First-principles data

When MoInO4 (P2_1/c) is calculated with PBEsol, the volume of the unit cell (24 atoms) is 285.7 Å³. We ran r2SCAN on ZrAl4C4 (P-3m1) and found that its unit cell volume (9 atoms) is 106.3 Å³.